| crystal | symmetry | system | functional | result |
|---|---|---|---|---|
| BiInNi2Zr2 | I-42d | - | DFT-r2SCAN | αh 0.229; polaron binding energy Ep (holes) 6.9 meV; hole polaron effective mass 1.2 m₀; averaged LO-phonon energy ELO 30 meV |
| InLa2Se | Cmcm | - | r²SCAN+rVV10 | Im ε_inter at ħω = 0.5 eV 42; Im ε_inter at ħω = 0.75 eV 32; Im ε_inter at ħω = 1 eV 25; Im ε_inter at ħω = 1.25 eV 17; Im ε_inter at ħω = 1.5 eV 11; Im ε_inter at ħω = 2 eV 10 |
| CsNa2P | R3m | - | DFT-PBEsol | lowest zone-centre optic mode frequency (negative when imaginary) 47.06 cm^-1 |
| FeGaIrTa | F-43m | - | DFT-r2SCAN | CIELAB lightness L* 74; CIE a* -1; b* value 1; C*ab 1 |
| K3MoO5 | P-3m1 | - | r²SCAN+U | maximum on-site magnetic moment 0.88 Bohr magnetons; saturation magnetization 0.00 T; energy change from FM to the most stable non-FM ordering -90 meV per magnetic atom |
| BaScNi4P4 | P4/mmm | - | DFT-r2SCAN | CIELAB lightness L* 68; CIE a* -3; b* value -9; C*ab 9 |
| FeMnNZn | R3m | - | DFT-r2SCAN | N 2p electron count per atom (filled states) 4.4; occupied N 2p band center relative to the Fermi level -6.08 eV |
| CrRu2V5 | I4/mmm | - | r²SCAN + spin-orbit coupling | spin magnetisation 0.07 T |
| AgIn2SbS2 | I-4m2 | - | DFT-HSE06 | computed band-gap energy 0.27 eV |
| Ni3SnY3 | Cmcm | - | DFT-r2SCAN | DOS within ~0.4 eV of EF 0.772 states/eV per atom |
| Ga4Ge3Se4Si | R-3m | - | r²SCAN+D4 | rigidity modulus 23 GPa; elastic modulus 58 GPa |
| C5H12N2S | P21/c | at 2 GPa | HSEsol | computed band-gap energy 5.06 eV |
| B2SiTiW4(001) slab | I4/mcm | - | DFT-r2SCAN | surface energy 3.38 J/m^2 |
| BiITe3V2(11-20) slab | P3m1 | - | r²SCAN+D4 | surface energy 0.69 J/m^2 |
| ZnSbN | Cm | - | DFT-HSE06 | computed Eg^SOC 0.00 eV |
| MgSi0.5Ge0.5As2 | I-42d | randomly substituted solid solution | DFT-HSE06 | computed Eg^SOC 1.80 eV |